{"compound": "La5Y3O12", "space_group": "I212121", "method": "DFT-r2SCAN", "remark": "signs depend on the cell's orientation", "ionic part of the EO coefficient r41 [pm/V]": 0.31, "ionic part of the EO coefficient r52 [pm/V]": 0.21, "ionic part of the EO coefficient r63 [pm/V]": 0.10}
{"compound": "BaNa2Si2O6", "space_group": "P2_1, no. 4", "method": "DFT-r2SCAN", "remark": "signs depend on the cell's orientation", "ionic part of the EO coefficient r32 [pm/V]": 0.53, "ionic part of the EO coefficient r12 [pm/V]": -0.30, "ionic part of the EO coefficient r52 [pm/V]": 0.30, "ionic part of the EO coefficient r61 [pm/V]": -0.15, "ionic part of the EO coefficient r43 [pm/V]": 0.20, "ionic part of the EO coefficient r22 [pm/V]": 0.00}
{"compound": "huntite-type NdAl3B4O12", "method": "DFT-r2SCAN", "remark": "signs depend on the cell's orientation", "ionic part of the EO coefficient r11 [pm/V]": 0.67, "ionic part of the EO coefficient r41 [pm/V]": 0.09}
{"compound": "NbMgYBaO6", "space_group": "P1, no. 1", "method": "DFT-r2SCAN", "remark": "signs depend on the cell's orientation", "ionic part of the EO coefficient r33 [pm/V]": -3.45, "ionic part of the EO coefficient r21 [pm/V]": 1.80, "ionic part of the EO coefficient r62 [pm/V]": 1.60, "ionic part of the EO coefficient r22 [pm/V]": 1.55, "ionic part of the EO coefficient r43 [pm/V]": -1.30, "ionic part of the EO coefficient r51 [pm/V]": 1.21}
{"compound": "Sr6Nb2O11", "space_group": "P1", "method": "DFT-r2SCAN", "remark": "signs depend on the cell's orientation", "ionic part of the EO coefficient r22 [pm/V]": -0.57, "ionic part of the EO coefficient r21 [pm/V]": -0.44, "ionic part of the EO coefficient r62 [pm/V]": -0.35, "ionic part of the EO coefficient r32 [pm/V]": 0.12, "ionic part of the EO coefficient r61 [pm/V]": -0.24, "ionic part of the EO coefficient r43 [pm/V]": 0.00}
{"compound": "2H-MoSeS", "method": "r2SCAN and r2SCAN+rVV10", "remark": "signs depend on the cell's orientation", "ionic part of the EO coefficient r33 [pm/V]": 0.46, "ionic part of the EO coefficient r51 [pm/V]": 0.04, "ionic part of the EO coefficient r13 [pm/V]": 0.06}
{"compound": "wittichenite-type Cu3SbS3", "method": "DFT-r2SCAN", "remark": "signs depend on the cell's orientation", "ionic part of the EO coefficient r41 [pm/V]": 0.40, "ionic part of the EO coefficient r63 [pm/V]": 0.22, "ionic part of the EO coefficient r52 [pm/V]": 0.01}
{"compound": "MoAl6Cd4O16", "space_group": "I-43m, no. 217", "method": "DFT-r2SCAN", "remark": "signs depend on the cell's orientation", "ionic part of the EO coefficient r41 [pm/V]": 0.21}
{"compound": "HgTe", "space_group": "P3_221, no. 154", "method": "r2SCAN and r2SCAN+rVV10", "remark": "signs depend on the cell's orientation", "ionic part of the EO coefficient r11 [pm/V]": 2.18, "ionic part of the EO coefficient r41 [pm/V]": -2.15}
{"compound": "Al2GeTe4", "space_group": "I-4, no. 82", "method": "r2SCAN and r2SCAN+rVV10", "remark": "signs depend on the cell's orientation", "ionic part of the EO coefficient r51 [pm/V]": -0.76, "ionic part of the EO coefficient r41 [pm/V]": -1.52, "ionic part of the EO coefficient r13 [pm/V]": -0.29, "ionic part of the EO coefficient r63 [pm/V]": 0.48}
{"compound": "GaAlO3", "space_group": "Pna21", "method": "DFT-r2SCAN", "remark": "signs depend on the cell's orientation", "ionic part of the EO coefficient r23 [pm/V]": -0.77, "ionic part of the EO coefficient r33 [pm/V]": -0.57, "ionic part of the EO coefficient r42 [pm/V]": -0.09, "ionic part of the EO coefficient r13 [pm/V]": -0.14, "ionic part of the EO coefficient r51 [pm/V]": 0.05}